First-principles data

Calculations on Mn₃In₃TiSbO₁₂ (R3) with r2SCAN+U yield a minimum site-exchange energy of two unlike atoms of 0.05 eV.